Computed values

We ran GGA-PBEsol on Ga3PSb2 in P3m1 and found that its cell volume (6 atoms) is 153.9 Å³ and its volume per atom is 25.65 Å³.
We ran r2SCAN meta-GGA on Zr5Tl3 in I4/mcm and found that its conventional cell volume (Z = 4) is 736.6 Å³.
When TaV2Si3C6 in P3m1 is calculated with PET-MAD-S 1.6 (machine-learned potential), the conventional cell volume (Z = 1) is 136.0 Å³.
We ran BLYP on USi3 in Pm-3m and found that its unit cell volume is 70.36 Å³, its number of atoms in the cell is 4 and its volume per atom is 17.59 Å³.